crystal	symmetry	theory	remark	result
La4Al13	C2/m	r²SCAN	-	distance to the convex hull 90 meV atom⁻¹; crystal binding energy relative to isolated atoms 4.04 eV/atom; electronic density of states at the Fermi level N(EF) 0.30 per eV per atom; band-structure Sommerfeld coefficient γ_band 11.9 mJ/(mol K²); D_calc 3.98 g/cc
NbPd5Zn4	P4/mmm	r²SCAN	-	distance to the convex hull 5 meV atom⁻¹; crystal binding energy relative to isolated atoms 3.82 eV/atom; electronic density of states at the Fermi level N(EF) 0.35 per eV per atom; band-structure Sommerfeld coefficient γ_band 8.3 mJ/(mol K²); D_calc 10.25 g/cc
Ba4Nb4O11	Cmmm	r²SCAN	-	distance to the convex hull 93 meV atom⁻¹; crystal binding energy relative to isolated atoms 6.35 eV/atom; electronic density of states at the Fermi level N(EF) 0.28 per eV per atom; band-structure Sommerfeld coefficient γ_band 12.5 mJ/(mol K²); D_calc 6.60 g/cc
Cr2AsN	Pmmn	r²SCAN	-	distance to the convex hull 188 meV atom⁻¹; crystal binding energy relative to isolated atoms 4.10 eV/atom; electronic density of states at the Fermi level N(EF) 0.15 per eV per atom; band-structure Sommerfeld coefficient γ_band 1.44 mJ/(mol K²); D_calc 6.50 g/cc
Pd2TiSn	P4/mmm	r²SCAN	-	distance to the convex hull 104 meV atom⁻¹; crystal binding energy relative to isolated atoms 4.56 eV/atom; electronic density of states at the Fermi level N(EF) 0.31 per eV per atom; band-structure Sommerfeld coefficient γ_band 2.96 mJ/(mol K²); D_calc 9.27 g/cc; ΔEf with SOC -0.523 eV/atom
NdIr2B2	Fddd	r²SCAN	4f levels left out	distance to the convex hull 0.0 meV atom⁻¹; electronic density of states at the Fermi level N(EF) 0.40 per eV per atom; band-structure Sommerfeld coefficient γ_band 4.70 mJ/(mol K²); D_calc 12.17 g/cc; ΔEf with SOC -0.820 eV/atom
Yb2CoIrO6	C2/m	r²SCAN+U	-	distance to the convex hull 113 meV atom⁻¹; electronic density of states at the Fermi level N(EF) 0.71 per eV per atom; band-structure Sommerfeld coefficient γ_band 16.8 mJ/(mol K²); D_calc 9.94 g/cc; ΔEf with SOC -2.276 eV/atom
Sc3Pd4Cu	R-3m	r²SCAN	-	distance to the convex hull 52 meV atom⁻¹; crystal binding energy relative to isolated atoms 4.81 eV/atom; electronic density of states at the Fermi level N(EF) 0.61 per eV per atom; band-structure Sommerfeld coefficient γ_band 11.52 mJ/(mol K²); D_calc 7.80 g/cc